Simulation summary

We ran r2SCAN shifted to the HSE06 gap + SOC on Bi$_2$Te$_3$ (space group R3m, #160) and found that its refractive index at 589 nm (across c) is 4.10 and its refractive index at 589 nm (along c) is 5.17. As measured, Bi2Te3 (R-3m) has a refractive index of 9.2. As measured, Bi2Te3 (phase not stated) has a refractive index of 9.2 (single crystal, in the basal plane, over 8-14 um wavelength). We ran r²SCAN on Y$_3$Cu$_2$ (space group P4/mbm, #127) and found that its unscreened plasma energy of free electrons is 2.75 eV, its least unscreened plasma energy over polarisations is 2.67 eV, its lowest plasmon is 12.23 eV, its plasmonic quality −ε1/ε2 at 633 nm is 0.64, its sunlight absorbed by an opaque piece is 42 % and its daylight through a 10 nm film is 38 %.